Calculated properties

crystal; space group; functional; theoretical weight loss on complete H2 release [%]
NaFeAlH6; F-43m; r2SCAN meta-GGA; 5.41